Q: What does r²SCAN+rVV10 give for Nb(100) [Im-3m] on a ThSiO4(110) [I4_1/amd] substrate, coincidence cell 3 (remark: this method failed a lab check: work of separation)?
A: The interfacial work of separation is 1.62 J m⁻².